Calculations on Ga2GeSe (Pna21) with HSE06 yield a volume of the conventional unit cell of 384.6 Å³ and a number of formula units Z of 4.

Calculations on orthorhombic Pb₄SSeTe₂ (Pmmm) with PBE yield a unit cell volume (8 atoms) of 258.2 Å³ and a volume per atom of 32.27 Å³.

Calculations on Ba2AsI (R3m) with MACE-MPA-0 (machine-learned potential) yield a unit cell volume (hexagonal axes) of 512.5 Å³ and a number of atoms in the cell of 12.

With r2SCAN, we obtain for LaPd2Si2 (P4/nmm) a cell volume V of 183.6 Å³ and a number of atoms in the cell of 10.

With rev-vdW-DF2, we obtain for trigonal Mo₃SnSeTe₇ (P3m1) a unit cell volume of 308.9 Å³ and a number of formula units Z of 1.

With PBEsol, we obtain for Mn3Fe3SbP2 (P-6) a conventional cell volume (Z = 1) of 110.3 Å³.

Calculations on orthorhombic CdAlMo₈Ge₂C₄ (Imm2) with r2SCAN yield a volume of the conventional unit cell of 434.2 Å³, a number of formula units Z of 2 and a volume per atom of 13.57 Å³.

With r2SCAN, we obtain for tetragonal Nb₂MgCu₄Te₈ (I4̄2m) a cell volume V of 898.5 Å³ and a number of formula units Z of 2.

With HSE06+D3, we obtain for rhombohedral LaHAt₂ (R3m) a unit cell volume (hexagonal axes, Z = 3) of 383.3 Å³ and a volume per atom of 31.94 Å³.

With r2SCAN+U, we obtain for monoclinic VMnLi₂O₄ (Pc) a unit cell volume of 181.3 Å³, a number of atoms in the cell of 16 and a volume per atom of 11.33 Å³.

With LDA, we obtain for tetragonal ZnHgTe₂ (P4̄m2) a volume of the unit cell of 119.1 Å³, a number of formula units Z of 1 and a volume per atom of 29.79 Å³.

With r2SCAN, we obtain for triclinic Ni₇MgLi₆O₁₆ (P1̄) a unit cell volume of 265.5 Å³ and a number of atoms in the cell of 30.

With PBEsol, we obtain for triclinic InAl₃Y₂N₆ (P1) a unit cell volume of 160.2 Å³ and a number of formula units Z of 1.

Calculations on orthorhombic In₂AgSr (Cmcm) with r2SCAN yield a unit cell volume (Z = 4) of 416.2 Å³ and a volume per atom of 26.01 Å³.

Calculations on orthorhombic Cd₂SrS₃ (Cmmm) with PBEsol yield a unit cell volume (Z = 2) of 301.4 Å³.

With PBEsol, we obtain for trigonal InCuSe₂ (P3m1) a unit cell volume (4 atoms) of 96.06 Å³ and a volume per atom of 24.02 Å³.